First-principles data

* InCu2Sn4 (space group #166), (11-20)-plane biaxial strain: -1%: DFT-r2SCAN (remark: without LO-TO splitting) highest-frequency Γ mode without LO–TO splitting 155 cm-1
* WMo3S6Te2 (space group #156), (0001)-plane biaxial strain: +1.2%: rVV10 (remark: without LO-TO splitting) highest-frequency Γ mode without LO–TO splitting 423 cm-1